Crystal & Space group & Theory & net magnetic moment μ [Bohr magnetons per atom] \\
\hline
LuMnNi$_4$ & No. 216 & r2SCAN & 0.94 \\
Rb$_4$CuAuC$_4$ & No. 166 & HSE06 & 0.00 \\
Rb2PdTe2 & Immm & PBE & 0.00 \\
PbFCl-type CaHCl & P4/nmm & r2SCAN & 0.00 \\